Computed values

According to AMSET without the carriers' screening of phonons (r2SCAN's bands fitted to HSE06's, with spin-orbit coupling), InNaS₂ [R3̄m] has a share of polar phonons in the pure crystal's scattering of electrons at 900 K of 98 %, a ratio of the best axis's peak power factor with electrons at 900 K by AMSET to the worst axis's at that doping of 2.1, a peak power factor with electrons at 900 K by AMSET along the best axis of 12.2 μW/(cm K²), a conductivity with 10¹⁹ electrons per cm³ at 900 K by AMSET of 15 S/cm and a mobility with 10¹⁹ electrons per cm³ at 900 K by AMSET of 9 cm²/(V s).